Computed values

TlLa(CO3)2 in C2/c, #15, (001) slab
functional: r²SCAN+rVV10
surface formation energy: 0.44 J m-2

SrCu(SO4)2 in P-1, #2
functional: r2SCAN
constant-volume specific heat (Cv, 298 K): 0.577 J g⁻¹ K⁻¹

Sr3CuAu3 in C2/m, #12
functional: r2SCAN
principal EFG component V_zz at the Cu site: 4.96 ×10²¹ V/m²
copper electric field gradient (EFG) asymmetry parameter: 0.07
size of the Cu NMR quadrupolar coupling C_Q: 26.4 MHz
highest NQR transition frequency for Cu: 13.2 MHz

Ba2HBr2F in P-4m2, #115
functional: HSE06
computed minimum direct band gap: 4.87 eV
computed band-gap energy (incl. SOC): 4.85 eV

Sr5Ga2Sb in I4/mcm
functional: r2SCAN
shortest Ga–Ga distance: 2.58 Å
Sr–Ga nearest-neighbor distance: 3.29 Å
Sr–Sb nearest-neighbor distance: 3.57 Å

ZrCo2Sn2 in Pmmn, #59
functional: r2SCAN
elastic stiffness C44: 40.7 GPa
elastic stiffness C55: 55.0 GPa
elastic stiffness C66: 80.9 GPa

PtAsP in P213, #198
functional: r²SCAN+rVV10
lattice thermal conductivity along the most conductive direction at room temperature (BTE, r2SCAN): 49.42 W/m·K

Y2CuGe4O12 in P-1, #2
functional: r2SCAN
effective mass of holes at 20° to the bc-plane normal: 2.6 m0
m_h* (13° from c*): 2.9 m0
effective hole mass along a direction 17 degrees from the crystallographic b axis: 23 m0

MoFeNi in C2/m, #12
functional: r2SCAN
ω_p: 4.21 eV
root-mean-square Fermi velocity: 3.46 ×10⁵ m/s
ρλ: 10.8 ×10⁻¹⁶ Ω m²
smallest intraband plasma frequency: 3.77 eV
max. plasma freq.: 4.89 eV
ρλ along the most favorable axis: 8.76 ×10⁻¹⁶ Ω m²

CsErSiS4 in P212121, #19
functional: HSE06
remark: 4f levels left out
computed E_g: 3.97 eV

NiCdF6 in R-3, #148, [0001] axis strained uniaxially by +2%
functional: HSE06+BSE
photon energy of the first optically allowed exciton resonance: 2.970 eV

LaRhPtP in P4/nmm, #129
functional: r2SCAN
Pt 5d PDOS per atom integrated over occupied states: 8.9
band center ε_5d − E_F of occupied Pt states: -3.31 eV
P 3p PDOS per atom integrated over occupied states: 3.4
band center ε_3p − E_F of occupied P states: -5.31 eV